Simulation summary

TiVC [P3m1] | r²SCAN | reflectance at 450 nm 46 % | reflectance at 550 nm 51 % | reflectance at 633 nm 52 % | reflectance at 650 nm 51 %
Zr4ZnO2 [Cmcm] | r²SCAN | reflectance at 450 nm 51 % | reflectance at 550 nm 52 % | reflectance at 633 nm 53 % | reflectance at 650 nm 53 %
Ti8AgZn3 [P4/mmm] | r²SCAN | reflectance at 450 nm 56 % | reflectance at 550 nm 59 % | reflectance at 633 nm 61 % | reflectance at 650 nm 60 %
Ca2Pd3Sn [R-3m] | r²SCAN | reflectance at 450 nm 51 % | reflectance at 550 nm 65 % | reflectance at 633 nm 68 % | reflectance at 650 nm 68 %
Sc5Ir2Au2 [Cmce] | r²SCAN | reflectance at 450 nm 49 % | reflectance at 550 nm 50 % | reflectance at 633 nm 57 % | reflectance at 650 nm 58 %
YbPtP [P-6m2] | r²SCAN | reflectance at 450 nm 49 % | reflectance at 550 nm 50 % | reflectance at 633 nm 49 % | reflectance at 650 nm 50 %
Sr2RhGa2 [C2/m] | r²SCAN | reflectance at 450 nm 52 % | reflectance at 550 nm 56 % | reflectance at 633 nm 58 % | reflectance at 650 nm 58 %
La6RhPd5 [Immm] | r²SCAN | reflectance at 450 nm 50 % | reflectance at 550 nm 54 % | reflectance at 633 nm 51 % | reflectance at 650 nm 50 %
SrPt3P [Cmcm] | r²SCAN | reflectance at 450 nm 50 % | reflectance at 550 nm 51 % | reflectance at 633 nm 50 % | reflectance at 650 nm 50 %
SrSnN [P4/nmm] | r²SCAN | reflectance at 450 nm 34 % | reflectance at 550 nm 49 % | reflectance at 633 nm 62 % | reflectance at 650 nm 63 %
CaMnCuC [P4/nmm] | r²SCAN | reflectance at 450 nm 37 % | reflectance at 550 nm 48 % | reflectance at 633 nm 52 % | reflectance at 650 nm 50 %
CoPtGa2 [P4/mmm] | r²SCAN | reflectance at 450 nm 47 % | reflectance at 550 nm 43 % | reflectance at 633 nm 44 % | reflectance at 650 nm 45 %
Ba3Ag4Sn2 [C2/m] | r²SCAN | reflectance at 450 nm 31 % | reflectance at 550 nm 55 % | reflectance at 633 nm 62 % | reflectance at 650 nm 62 %
Ca2Au6In3 [Cmmm] | r²SCAN | reflectance at 450 nm 70 % | reflectance at 550 nm 75 % | reflectance at 633 nm 76 % | reflectance at 650 nm 77 %
Rh2IrO6 [Pnnm] | r²SCAN | reflectance at 450 nm 30 % | reflectance at 550 nm 26 % | reflectance at 633 nm 28 % | reflectance at 650 nm 28 %
PbY5Te4 [I4/m] | r2SCAN+rVV10 | reflectance at 450 nm 31 % | reflectance at 550 nm 35 % | reflectance at 633 nm 32 % | reflectance at 650 nm 31 %
Pt3Sb2 [Ibam] | r²SCAN | reflectance at 450 nm 50 % | reflectance at 550 nm 53 % | reflectance at 633 nm 58 % | reflectance at 650 nm 60 %
Ba3PtAg2 [P2/m] | r²SCAN | reflectance at 450 nm 31 % | reflectance at 550 nm 35 % | reflectance at 633 nm 43 % | reflectance at 650 nm 45 %
LaRu2Zn3 [P6/mmm] | r²SCAN | reflectance at 450 nm 58 % | reflectance at 550 nm 62 % | reflectance at 633 nm 69 % | reflectance at 650 nm 69 %
Mg2PdSn2 [I41/amd] | r²SCAN | reflectance at 450 nm 58 % | reflectance at 550 nm 59 % | reflectance at 633 nm 60 % | reflectance at 650 nm 58 %
CaFeP [P4/nmm] | r2SCAN+rVV10 | reflectance at 450 nm 37 % | reflectance at 550 nm 44 % | reflectance at 633 nm 43 % | reflectance at 650 nm 43 %
BaSrCu10 [Pmmm] | r²SCAN | reflectance at 450 nm 53 % | reflectance at 550 nm 57 % | reflectance at 633 nm 62 % | reflectance at 650 nm 64 %
YRh4In [F-43m] | r²SCAN | reflectance at 450 nm 62 % | reflectance at 550 nm 66 % | reflectance at 633 nm 70 % | reflectance at 650 nm 69 %
CaZnAl [R-3m] | r²SCAN | reflectance at 450 nm 56 % | reflectance at 550 nm 65 % | reflectance at 633 nm 70 % | reflectance at 650 nm 71 %